Q: What does DFT-r2SCAN give for Ti7Te in Fm-3m (remark: the magnetic order is undecided)?
A: The net magnetic moment is 0.00 μB/formula unit.